First-principles data

O3-NaRhO2, temp. 600 K by DFT-r2SCAN → κ_lat 16 W/(m K), monoisotopic lattice thermal conductivity 16 W/(m K), lattice thermal conductivity κL for 100 nm grains 12 W/(m K), lattice thermal diffusivity αL 4.5 mm²/s, volumetric heat capacity at constant volume 3.60 MJ/(m³ K), heat-capacity-weighted mean anharmonic linewidth relative to frequency (%) 2.5
Al2O3 with a crystalline Nb3TiC4 metal gate, interfacial oxygen 7 nm⁻² by DFT-r2SCAN (remark: a learned potential made the glass) → separated-electrode WF 5.248 eV
Ba8Sr7Ca8EuMo8O48 (space group P1) by HSEsol → computed band-gap energy 0.97 eV
LaCrOSe2 (space group C2/m) by DFT-r2SCAN → elastic constant C46 2.8 GPa
Y3Sc2GaN6 (space group Cmmm) by PET-OMAD-S (machine-learned potential) → lowest zone-centre optic mode frequency (negative when imaginary) -205.5 cm^-1
Cd2B (space group P-3m1) by DFT-r2SCAN → lowest zone-centre optic mode frequency (negative when imaginary) 29.93 cm^-1
Cu4Ni (space group I4/m) by PET-OMat-S (machine-learned potential) → polycrystalline shear modulus in the Voigt-Reuss-Hill approximation 58.10 GPa, aggregate Young's modulus Y (VRH) 155.1 GPa, single-crystal elastic constant C11 219.3 GPa, single-crystal elastic constant C12 115.5 GPa, single-crystal elastic constant C13 134.8 GPa, single-crystal elastic constant C33 199.1 GPa
Rb2Zn3(P2O7)2 (space group P2_1) by DFT-r2SCAN → crystal density 3.44 g/cm³
Ba2ZrWO6 (space group I4/mmm) by r²SCAN+U → average Bader charge of Ba 1.58 e, average Bader charge of Zr 2.60 e, average Bader charge of W 2.50 e, average Bader charge of O -1.38 e
PdAg3Au3In5 (space group P3m1) by PET-OMat-S (machine-learned potential) (remark: without LO-TO splitting) → highest Γ-point phonon frequency 193 cm^-1
Mg3MnO2(BO3)2 (space group C2/m), temp. 600 K by r²SCAN+U → frequency at 50% cumulative lattice thermal conductivity 127 cm^-1, frequency at 90% cumulative lattice thermal conductivity 306 cm^-1
Zn2Ge2AsP3 (space group C2) by DFT-HSE06 → V/N 20.7 Å3/atom
Zn2GaV3O8 (space group R-3) by r²SCAN+U → largest magnetic moment from the spin density integrated over an atomic sphere 1.53 μB
SiP (space group C2/m), +3% [010] uniaxial strain by HSE06+D3(BJ) → lowest zone-centre optic mode frequency (negative when imaginary) 101.5 cm^-1
LiV2(PO4)3 (space group P21/c) by r²SCAN+U → E_form -2.51 eV per atom
CuSiAsS (space group R3m) by r²SCAN with spin–orbit coupling (remark: The undoped crystal's own electrons and holes change the coefficient by 10 μV/K or more up to 10¹⁹ per cm³ at 600 K and up to 10²⁰ at 900 K, and the second set's often at heavier doping and lower temperature too. Those values, of which some even have their sign reversed, hang on the gap, and on giving electrons and holes the same relaxation time. r2SCAN usually makes a gap too narrow. HSE06 gives these bands a gap of 0.99 eV) → intrinsic S at room temperature -310 μV K⁻¹, intrinsic S at 600 K -196 μV K⁻¹, intrinsic S at 900 K -171 μV K⁻¹
Tl(0001) bonded to Mo2C(101) by r²SCAN+rVV10 → separation work 1.92 J m⁻², interlayer distance at the interface 2.13 Å
Nb4TaTi3Si4 (space group C2/m) by PET-OMat-S (machine-learned potential) → E_form -0.59 eV per atom
TaVNi14 (space group P4/mmm) by DFT-r2SCAN → absolute value of the spin moment μS at the V site (SOC included) 0.51 μB, net spin moment with SOC 4.56 μB per formula unit
Pb3UO6 (space group Pnma) by DFT-r2SCAN → energy above the convex hull 0.0 meV atom⁻¹, cohesion energy 5.21 eV per atom, crystal density 9.00 g/cm³, formation energy E_f calculated with spin–orbit coupling (SOC) -2.056 eV per atom
Gd3AuO6 (space group P-1), at 300 K by DFT-r2SCAN → cutoff frequency for 50% of the phonon heat transport in 100 nm grains 77 cm^-1, cutoff frequency for 90% of the phonon heat transport in 100 nm grains 276 cm^-1
CsLiMnTe2 (space group I-4m2), ε_biax = +1.6% in the (001) plane by DFT-PBEsol (remark: not the ground state) → lowest zone-centre optic mode frequency (negative when imaginary) 50.59 cm^-1
Na5Ni2(CO3)2(PO4)2 (space group Pm) by r²SCAN+U → largest magnetic moment from the spin density integrated over an atomic sphere 1.71 μB
C8H8OSe2 (space group P-1) by rVV10 (remark: doubtful) → effective mass of electrons 3.92 m_e